First-principles data

compound	symmetry	system	theory	electrons' deformation potential [eV]
AgScTe2	R-3m	temperature: 600, bands: hse06, carriers: electrons, doping: 19	strained cells' levels (r2SCAN, without spin-orbit coupling)	1.7